Simulation summary

* Al3Rh2Ir (P4/mmm): r²SCAN conventional cell volume 79.61 Å³, number of formula units Z 1